DFT results

The (100) surface of Pd5Cu2In2 in Cmmm was studied in r2SCAN, where its specific surface energy equals 1.44 J/m^2.

Within r2SCAN, the (100) MgHg3Te4 surface in P-43m is found to have a specific surface energy of 0.14 J/m^2.

The (001) surface of K2HgCl4 in C2/m (6.9 Å film) was studied in HSE06, where its specific surface energy equals 0.10 J/m^2.

Within r2SCAN, the (101) PrAg8Al4 surface in I4/mmm is found to have a specific surface energy of 1.13 J/m^2.